| Crystal | Symmetry | Theory | Result |
|---|---|---|---|
| Y₃PdZn₃ | Imm2 | DFT-r2SCAN | energy above hull 52 meV/atom; cohesive energy 3.50 eV/atom; states at Fermi level 0.77 per eV per atom; unenhanced Sommerfeld coefficient 12.74 mJ/(mol K²); density 6.12 g/cm³ |
| Sr₂AgGa | Amm2 | DFT-r2SCAN | energy above hull 60 meV/atom; cohesive energy 2.66 eV/atom; states at Fermi level 0.76 per eV per atom; unenhanced Sommerfeld coefficient 7.20 mJ/(mol K²); density 4.65 g/cm³ |
| Ti₂Cu₄Zn₃ | P3̄m1 | DFT-r2SCAN | energy above hull 48 meV/atom; cohesive energy 3.40 eV/atom; states at Fermi level 0.39 per eV per atom; unenhanced Sommerfeld coefficient 8.28 mJ/(mol K²); density 7.61 g/cm³ |
| TiNi3Zn2 | P4/mmm | DFT-r2SCAN | energy above hull 62 meV/atom; cohesive energy 3.90 eV/atom; states at Fermi level 0.46 per eV per atom; unenhanced Sommerfeld coefficient 6.54 mJ/(mol K²); density 8.11 g/cm³ |
| BaAu₂SnBi | I4̄m2 | r2SCAN+rVV10 | energy above hull 68 meV/atom; cohesive energy 3.73 eV/atom; states at Fermi level 0.36 per eV per atom; unenhanced Sommerfeld coefficient 4.25 mJ/(mol K²); density 10.44 g/cm³; formation energy with spin-orbit coupling -0.552 eV/atom |
| Hf₂TiNi₂Pd₂As₄ | Pm | DFT-r2SCAN | energy above hull 28 meV/atom; cohesive energy 5.00 eV/atom; states at Fermi level 0.14 per eV per atom; unenhanced Sommerfeld coefficient 3.6 mJ/(mol K²); density 9.58 g/cm³; formation energy with spin-orbit coupling -0.782 eV/atom |
| Sc4MgIn3 | Pmma | DFT-r2SCAN | energy above hull 25 meV/atom; cohesive energy 3.57 eV/atom; states at Fermi level 0.49 per eV per atom; unenhanced Sommerfeld coefficient 9.20 mJ/(mol K²); density 5.09 g/cm³ |
| La₂ZrIr₄Ga₃ | P4̄m2 | DFT-r2SCAN | energy above hull 9 meV/atom; cohesive energy 5.91 eV/atom; states at Fermi level 0.52 per eV per atom; unenhanced Sommerfeld coefficient 12.2 mJ/(mol K²); density 11.33 g/cm³; formation energy with spin-orbit coupling -0.841 eV/atom |